Simulation summary

MPB, on r²SCAN with the gap of HSE06 gives gamma-silver tungsten oxide (gap: own) a shortest anomalous-dispersion wavelength λ_min of a waveguide of 636 nm.
r2SCAN gives W₄V₂Ta₃ in P3̄m1, no. 164 an ωp of 6.06 eV, an RMS Fermi velocity of 5.10 ×10⁵ m/s, a figure of merit ρ0λ of 7.53 ×10⁻¹⁶ Ω m², a minimum plasma energy ħω_p of 5.47 eV, a highest plasma frequency ωp in any direction of 6.34 eV and a ρλ along the most favorable axis of 6.99 ×10⁻¹⁶ Ω m².
r²SCAN+rVV10 with HSE06 band edges predicts that an ErMg (110)/ZrSe₂ (0001) Schottky contact (remark: this method failed a lab check: a barrier's change between two metals on one substrate; 4f levels left out) has a φBn of 0.14 eV and a φBp of 0.71 eV.
r2SCAN predicts that strontium closo-dodecaborate in P31c, no. 159 (at 600 kelvin) has a phonon frequency below which 50% of the heat is carried for a grain size of 100 nm of 52 cm^-1 and a phonon frequency below which 90% of the heat is carried for a grain size of 100 nm of 90 cm^-1.
r2SCAN gives AlVO3 in R3c a D_calc of 4.50 g/cc, an energy relative to competing phases of 59 meV/atom and a cohesive energy (E_coh) of 6.28 eV per atom.
r2SCAN gives BaRhP₂O₈ in C2/m, no. 12 an average phonon frequency of 463 cm^-1, a Debye temp. (from avg. phonon frequency) of 889 K, a largest gap in the vibrational density of states (VDOS) of 196 cm^-1, a zero-point vibrational energy (ZPVE) of 86.2 meV/atom and a specific heat capacity at constant volume cV (T = 298 K) of 0.466 kJ/(kg K).
r2SCAN gives Sn₆Mn₆Sm in P6/mmm, no. 191 a heat of formation of -0.20 eV per atom.
r2SCAN predicts that Ti₂ZrO₆ in Cm, no. 8 has a spontaneous polarization Ps of 36.5 μC/cm², an upper bound on the polarization switching barrier of 6.4 meV/atom, an upper bound on the polar well depth of 6.4 meV/atom, an upper bound on the theoretical polarization switching field of 3.8 MV/cm and an energy of the nonpolar reference structure relative to the polar phase of 6.4 meV/atom.
r2SCAN predicts that ordered Y₃In₀.₂₅Al₁.₇₅ in I4/mcm, no. 140 has a bulk modulus B0 of 59 GPa.
r2SCAN predicts that SnNi₆Mg₅ in Cmmm, no. 65 has an avg. Bader vol. (Mg) of 5.4 Å3, an avg. Bader vol. (Ni) of 20.3 Å3 and an avg. Bader vol. (Sn) of 19.2 Å3.
PBEsol predicts that Ga2SSe2 in Cc has a CBM effective mass of 0.17 m0.
r²SCAN+rVV10 gives Mn₂PS₆ in P3̄1m, no. 162 an E_above_hull of 34 meV/atom, a cohesive energy (E_coh) of 3.82 eV per atom and a D_calc of 3.42 g/cc.
r²SCAN+rVV10 with HSE06 band edges predicts that P-4m2 InGaP2(001) [zincblende (100)] on C2/m Al2O3(100) has a hole barrier from InGaP₂ into Al₂O₃ of 3.31 eV and an electron barrier from Al₂O₃ into InGaP₂ of -1.55 eV.
r²SCAN+rVV10 gives the PtSi (101)/Mg₃BN₃ (101̄0) interface (remark: this method failed a lab check: work of separation) a work of separation W_sep of 1.64 J/m².
r2SCAN gives Pd₂AcBaP₂ in P3̄m1, no. 164 a λ at the reflectance dip of 450 nm and a reflectivity at the dip wavelength of 23 %.
r²SCAN+rVV10 predicts that BiLa₄AsS₂ in P2/m, no. 10 has a bulk modulus B0 of 72 GPa.